Compound & Symmetry & System & Method & Remark & Result \\
\hline
ZnMnTe$_{2}$ & R3m & evaluated at temperature T = 300 K & r²SCAN+rVV10 & - & lattice thermal conductivity (a) 9.1 W/(m K); lattice thermal conductivity (b) 9.1 W/(m K); lattice thermal conductivity (c) 8.9 W/(m K) \\
hexagonal FeGe & P6/mmm & evaluated at temperature T = 300 K & r2SCAN meta-GGA & metallic, and in good metals electrons carry most of the heat; the lattice part leaves out scattering by electrons, so may be too high & lattice thermal conductivity 8.7 W/(m K); isotopically pure lattice thermal conductivity 9.0 W/(m K); lattice thermal conductivity in 100 nm grains 6.5 W/(m K); lattice thermal diffusivity 3.3 mm²/s; isochoric heat capacity 2.62 MJ/(m³ K); heat capacity weighted anharmonic linewidth percent of frequency 1.2 \\
Ta$_{4}$Ir$_{5}$Sb$_{5}$ & I-4 & evaluated at temperature T = 300 K & r2SCAN meta-GGA & - & lattice thermal conductivity 13 W/(m K); isotopically pure lattice thermal conductivity 13 W/(m K); lattice thermal conductivity in 100 nm grains 6.1 W/(m K); lattice thermal diffusivity 6.7 mm²/s; isochoric heat capacity 1.88 MJ/(m³ K); heat capacity weighted anharmonic linewidth percent of frequency 0.30 \\
MgSe$_{2}$O$_{5}$ & Pbcn & evaluated at temperature T = 300 K & r2SCAN meta-GGA & - & lattice thermal conductivity (a) 3.8 W/(m K); lattice thermal conductivity (b) 2.3 W/(m K); lattice thermal conductivity (c) 3.1 W/(m K) \\
AgCuHgSiS4 & I-4 & at 300 K & r2SCAN meta-GGA & - & lattice thermal conductivity 0.75 W/(m K); isotopically pure lattice thermal conductivity 0.76 W/(m K); lattice thermal conductivity in 100 nm grains 0.62 W/(m K); lattice thermal diffusivity 0.42 mm²/s; isochoric heat capacity 1.79 MJ/(m³ K); heat capacity weighted anharmonic linewidth percent of frequency 5.2 \\
Sr2TbCu2GaO7 & Ima2 & at 300 K & r2SCAN meta-GGA & - & lattice thermal conductivity 3.2 W/(m K); isotopically pure lattice thermal conductivity 3.2 W/(m K); lattice thermal conductivity in 100 nm grains 2.6 W/(m K); lattice thermal diffusivity 1.2 mm²/s; isochoric heat capacity 2.64 MJ/(m³ K); heat capacity weighted anharmonic linewidth percent of frequency 3.1 \\
Gd$_{3}$InO$_{6}$ & Cmc2$_{1}$ & evaluated at temperature T = 300 K & r2SCAN meta-GGA & - & lattice thermal conductivity 4.2 W/(m K); isotopically pure lattice thermal conductivity 4.2 W/(m K); lattice thermal conductivity in 100 nm grains 2.7 W/(m K); lattice thermal diffusivity 1.8 mm²/s; isochoric heat capacity 2.37 MJ/(m³ K); heat capacity weighted anharmonic linewidth percent of frequency 2.2 \\
ZnNiFe$_{4}$O$_{8}$ & R3m & evaluated at temperature T = 300 K & r²SCAN+U & - & lattice thermal conductivity (a) 21 W/(m K); lattice thermal conductivity (b) 21 W/(m K); lattice thermal conductivity (c) 21 W/(m K) \\